Calculations on Zn2SiTe4 (P-42m) with r²SCAN+rVV10 yield an ionisation energy I of the free-standing layer of 5.56 eV, a monolayer electron affinity of 4.11 eV, a layer thickness between outermost atomic planes of 2.99 Å, a strain ε of the layer when freed from the bulk of -3.0 %, an interlayer d-spacing of the bulk of 5.27 Å and a shortest interlayer contact of 3.87 Å.
Calculations on Ba3Hf2S7 (Cmmm) with r²SCAN+rVV10 yield an ionisation energy I of the free-standing layer of 4.59 eV, a monolayer electron affinity of 3.56 eV, a layer thickness between outermost atomic planes of 10.14 Å, an interlayer d-spacing of the bulk of 12.65 Å and a shortest interlayer contact of 3.56 Å.